Computed values

HSE gives a vacancy–Hf defect pair (V_Zn–Hf_In) in InGaZnO4 (No. 10) (an ordered alloy) (remark: the host may rearrange around Hf_In–v_Zn(+2); a lower state of Hf_In–v_Zn(+2) may be missing; shallow levels aren't counted) a highest stable charge state q_max of 2 e.

r²SCAN predicts that α-Na2CuP2O7 has a DOS effective mass m_d* of the conduction band of 8.2 m₀, an effective density of states in the conduction band at room temperature of 5.9e+20 per cm³, an energy separation to the next conduction band of the same spin of 0.00 eV, an opposite-spin CB edge relative to the overall CB minimum of 3.09 eV, a hole effective mass m_p* of 43 m₀ and a m_h* (DOS) of 15 m₀.

HSE gives YAlO3 (No. 167) a calculated lowest direct bandgap of 6.868 eV.

PET-OMat-S (machine-learned potential) predicts that Ni2Cd3 (No. 164) (on the lattice of Pd2Cd3) has a lowest zone-center optical phonon frequency (negative if imaginary) of 61.26 cm-1.

PET-MAD-S 1.6 (machine-learned potential) predicts that Sr4Po3S (Pm-3m) has a Debye characteristic temperature from elastic data of 198.9 K.

r2SCAN+U+rVV10 shifted to the HSE06 gap gives RbTiI3 (No. 12) a calculated offset of the absorption onset above the band gap of 0.17 eV, a direct absorption edge (α = 10 μm⁻¹) of 2.72 eV, a coefficient of direct absorption for 589 nm light of 0.00 per μm and a theoretical maximum power conversion efficiency of a 0.5 μm thick solar cell from direct absorption of 9.9 %.

r2SCAN+rVV10 shifted to the HSE06 gap gives CeS2Cl2 (No. 12) an index of refraction for b-polarized light (589 nm) of 2.70, a n(589 nm) at 11° from c of 2.35 and a refractive index at 589 nm in a direction 34° from the a axis of 2.45.

r²SCAN predicts that MgIn3 (No. 64) has a density of 6.10 g/cm3, a cohesive energy per atom of 2.28 eV atom⁻¹ and a density of states at the Fermi level of 0.351 per eV per atom.

r²SCAN gives Ca2IrCuAl (Imm2) a bulk modulus B_0 of 73 GPa.

r²SCAN predicts that NbFeCoZn (No. 216) has an average Nb Bader charge of 0.91 e, an average Fe Bader charge of -0.31 e, an average Co Bader charge of -0.51 e and an average Zn Bader charge of -0.09 e.

r²SCAN gives BaPdGe2 (No. 166) an average Ba Bader charge of 1.23 e, an average Pd Bader charge of -0.67 e and an average Ge Bader charge of -0.28 e.

r²SCAN predicts that BaAg5Cd (No. 119) has a main component V_zz of the EFG tensor at Ba of -3.35 ×10²¹ V/m², an EFG asymmetry parameter η at the Ba site of 0.00, a magnitude of C_Q(Ba) of 19.1 MHz, a highest NQR transition frequency for Ba of 9.55 MHz, a main component V_zz of the EFG tensor at Cd of -3.42 ×10²¹ V/m² and an EFG asymmetry parameter η at the Cd site of 0.00.

HSE gives HoNiSb (F-43m) an undoped Seebeck coefficient at room temperature of 230 uV/K, an undoped Seebeck coefficient at 600 K of 101 uV/K and an undoped Seebeck coefficient at 900 K of 55 uV/K.

r²SCAN gives Ti3SnH2 (No. 40) a ρλ along the worst axis of 18.6 ×10⁻¹⁶ Ω m² and a transport spin polarisation of 8 %.

r²SCAN gives AgSnGe2Se4 (No. 42) a magnitude of C_Q(Ge) of 11.5 MHz and a highest NQR transition frequency for Ge of 1.80 MHz.

MACE-MPA-0+D3(BJ) (machine-learned potential) predicts that an atomically thin sheet of PbZnTe2 (No. 160) (2 layers) has a cleaving energy of 0.33 J/m2.

MS2 predicts that Sr2AlVO6 (No. 225) has a calculated electronic band gap of 1.48 eV.

r2SCAN+rVV10 gives CsCeHgBr6 (No. 149) a size of the spin moment per cerium atom with spin-orbit interaction included of 1.00 μ_B and a net spin moment with SOC of 0.99 μB per formula unit.

r2SCAN+U gives ordered Ba0.125Sr0.875MoO3 (No. 3) a conduction-band effective mass along a of 0.55 m₀, an electron effective mass along [010] of 6.8 m₀ and a conduction-band effective mass along c of 23 m₀.

r2SCAN shifted to the HSE06 gap predicts that K2Pt(CN)6 (No. 162) has a direct absorption edge (α = 1 μm⁻¹) of 7.42 eV, a calculated offset of the absorption onset above the band gap of 0.13 eV, a direct absorption edge (α = 10 μm⁻¹) of 7.64 eV, a coefficient of direct absorption for 589 nm light of 0.00 per μm and a theoretical maximum power conversion efficiency of a 0.5 μm thick solar cell from direct absorption of 0.0 %.

r2SCAN+U shifted to the HSE06 gap predicts that KTl2VF6 (No. 14) has an index of refraction for b-polarized light (589 nm) of 1.67, a refractive index at 589 nm in a direction 20° from the a axis of 1.67 and a n(589 nm) at 55° from c of 1.68.

r2SCAN with HSE06 band edges gives N incorporated on the O sublattice (N_O) in ordered PbZr0.25Ti0.75O3 (No. 107) (site 8d at 0.25 0 0.82) a photoluminescence linewidth at room temperature for recombination of a conduction-band electron with the defect in charge state 0 of 0.62 eV.

HSE06+BSE gives SiBr4 (No. 217) an electron–hole binding energy of the lowest direct excitonic state of 2.389 eV, an E_opt (first bright exciton) of 4.086 eV, an energy at which optical absorption first reaches 10 per micrometre of 4.006 eV, a reflectance at 589 nm of 7.232 % and a RI at 589 nm of 1.736.

r²SCAN predicts that Ta3MnAl2C (No. 227) has a magnitude of C_Q(Mn) of 13.0 MHz, a highest NQR transition frequency for Mn of 3.90 MHz, a main component V_zz of the EFG tensor at Al of 0.57 ×10²¹ V/m², an EFG asymmetry parameter η at the Al site of 0.00, a magnitude of C_Q(Al) of 2.03 MHz and a highest NQR transition frequency for Al of 0.608 MHz.

HSE predicts that As vacancy in Li2Ba2SbAs (P-6m2) has a charge-state transition level (2+/1+) referenced to the VBM of 0.47 eV, a charge-state transition level (2+/1+) under the CBM of 0.87 eV, a charge-state transition level (1+/0) referenced to the VBM of 1.33 eV and a charge-state transition level (1+/0) under the CBM of 0.01 eV.

r2SCAN+U gives Bi2ZnCrO6 (No. 8) a G of 41.9 GPa, a Young's modulus of 109 GPa, a Poisson coefficient of 0.30, a density of 8.16 g/cm3, a B of 87.0 GPa and a universal anisotropy of 1.5.

r2SCAN and r2SCAN+rVV10 predicts that C4H7ClN2Na2O4S (No. 74) has a static k value of 4.9.

r²SCAN gives Ti6Ir7Al16 (No. 225) a mean atoms-in-molecules (AIM) basin volume for Ti of 12.3 Å^3, a mean atoms-in-molecules (AIM) basin volume for Ir of 36.3 Å^3 and a mean atoms-in-molecules (AIM) basin volume for Al of 7.1 Å^3.

r2SCAN+rVV10 shifted to the HSE06 gap gives Cs4HSeCl (No. 107) a direct absorption edge (α = 1 μm⁻¹) of 3.05 eV, a calculated offset of the absorption onset above the band gap of 0.16 eV, a direct absorption edge (α = 10 μm⁻¹) of 3.92 eV, a coefficient of direct absorption for 589 nm light of 0.00 per μm and a theoretical maximum power conversion efficiency of a 0.5 μm thick solar cell from direct absorption of 3.7 %.

r²SCAN gives a neutral Au vacancy (V_Au) in ZrAu4 (No. 62) (site 4c at 0.18 0.25 0.7, Au-rich) a ΔE_f without atomic relaxation of 0.75 eV and a change in net magnetisation of 0.0 μ_B.

r²SCAN gives In4N3Sb (Pm) a lowest zone-center optical phonon frequency (negative if imaginary) of 41.28 cm-1.

GGA-PBEsol predicts that CoPt5 (P4/mmm) has a total magnetic moment per atom of 0.47 μB per atom.